## MgLu3Rh3Zn2 (Amm2)
PET-OMAD-S (machine-learned potential) results
cell volume V (Z = 2): 323.8 Å³

## CuSbS2 (R3m)
DFT (PBE) results
cell volume V (hexagonal axes, Z = 3): 269.7 Å³

## Ag₅Pd (#65)
DFT (PBEsol) results
cell volume V (Z = 2): 194.9 Å³

## Ta₄Te₅S₃ (#6)
rev-vdW-DF2 results
cell volume V: 288.4 Å³
number of atoms in the cell: 12

## GaIr₂Sb (#187)
PET-OMAD-S (machine-learned potential) results
cell volume V (Z = 1): 70.86 Å³

## Re₂MnO₈ (#164)
r2SCAN meta-GGA results
cell volume V: 185.0 Å³
number of formula units Z: 1
volume per atom: 16.82 Å³

## BeRh₃₆Ni₂₃La₁₂ (#187)
r2SCAN meta-GGA results
cell volume V: 1149 Å³
number of formula units Z: 1

## monoclinic GaInO₃ (#12)
HSE06 hybrid DFT results
cell volume V: 247.0 Å³
number of formula units Z: 4

## AlGaSbAs (#25)
DFT-LDA results
cell volume V (4 atoms): 101.3 Å³
volume per atom: 25.34 Å³

## SnVS₃Se (#46)
r2SCAN meta-GGA results
cell volume V: 535.0 Å³
number of formula units Z: 4

## Ni₃P (#63)
PET-OMat-S (machine-learned potential) results
cell volume V (16 atoms): 176.0 Å³

## NbAlMg₂O₆ (#225)
r2SCAN meta-GGA results
cell volume V: 431.8 Å³
number of atoms in the cell: 40

## AlGaRu₂ (#225)
r2SCAN+rVV10 results
cell volume V (16 atoms): 212.2 Å³

## MoNbN₂ (#194)
DFT-LDA results
cell volume V: 80.29 Å³
number of atoms in the cell: 8

## Cs3VSe4 (I-43m)
r2SCAN meta-GGA results
cell volume V: 639.4 Å³
number of formula units Z: 2
volume per atom: 39.96 Å³

## Ti2Ni3Rh3 (R-3m)
r2SCAN meta-GGA results
cell volume V (hexagonal axes): 308.5 Å³
number of atoms in the cell: 24

## Cu₄PdSr (#216)
r2SCAN meta-GGA results
cell volume V (Z = 4): 368.9 Å³
volume per atom: 15.37 Å³

## YNi2B3 (I4/mmm)
r2SCAN meta-GGA results
cell volume V: 134.5 Å³
number of atoms in the cell: 12

## AlYPAs (#25)
PW91 results
cell volume V: 108.2 Å³
number of atoms in the cell: 4

## Ni₃CoMn₄As₄ (#215)
r2SCAN meta-GGA results
cell volume V (Z = 1): 174.7 Å³

## GaAlSb2 (P21/m)
r2SCAN-L results
cell volume V: 236.3 Å³
number of atoms in the cell: 8

## TiZr₃Pb₄O₁₂ (#107)
r2SCAN meta-GGA results
cell volume V (40 atoms): 568.4 Å³
volume per atom: 14.21 Å³

## YCsS₂ (#166)
HSE06 hybrid DFT results
cell volume V (hexagonal axes, Z = 3): 348.1 Å³

## Mn₃BaLiN₃ (#129)
r2SCAN meta-GGA results
cell volume V: 206.6 Å³
number of formula units Z: 2